First-principles data

crystal, symmetry, functional, plasma frequency along a [eV], plasma frequency along b [eV], plasma frequency along c [eV], highest plasma frequency of any direction [eV]
intermetallic TaAu3, #139, r2SCAN+rVV10, 4.44, 4.44, 4.36, 4.44